Calculated properties

rock salt lead telluride (Fm-3m) was studied in RPBE, where its cell volume V (8 atoms) equals 294.7 Å³.
Within GGA-PBEsol, potassium stannate (K2SnO3) (Pnma) is found to have a unit-cell volume of 415.2 Å³, a number of atoms in the cell of 24 and a volume per atom of 17.30 Å³.
B10Gd3Ni19 (C2/m) was studied in r²SCAN, where its conventional cell volume (Z = 2) equals 653.4 Å³ and its volume per atom equals 10.21 Å³.
zinc blende aluminum nitride was studied in PET-OMAD-S+D3(BJ) (machine-learned potential), where its volume of the unit cell equals 82.49 Å³ and its number of atoms in the cell equals 8.
LiNb2O5 (Cmcm) was studied in r2SCANh, where its unit-cell volume equals 399.0 Å³ and its number of formula units Z equals 4.
Within GGA-PBEsol, C15 LaMg2 (Fd-3m) is found to have a conventional cell volume of 654.2 Å³ and a number of atoms in the cell of 24.
K2Se4SnZn (I-42m) was studied in AM05, where its unit cell volume equals 431.8 Å³ and its number of formula units Z equals 2.
Within GFN1-xTB (tight binding), ZrS (P63/mmc) (remark: doubtful: it relaxed to a cell whose proportions differ from the given one's by over 8%) is found to have a cell volume (Z = 2) of 79.49 Å³.